First-principles data

Compound	Symmetry	Case	Method	Result
Fm-3m SrF2(111) on Pbcn MgTe2O5(010)	-	-	r2SCAN+rVV10 with HSE06 band edges	valence band step from MgTe2O5 to SrF2 -3.46 eV; conduction band step from MgTe2O5 to SrF2 2.34 eV
Cd3BeS4	No. 121	start: r²SCAN	G₀W₀@r2SCAN	lowest direct r2SCAN+G0W0 bandgap 3.06 eV; lowest direct bandgap relative to the fundamental bandgap (one-shot GW from r2SCAN) 0.00 eV